At the r2SCAN level, Mg5Pt [P-62m] shows a width of the hyperbolic frequency range of 0.00 eV and a mean imaginary dielectric constant ε₂ due to interband transitions at wavelengths of 800 to 2500 nm of 30.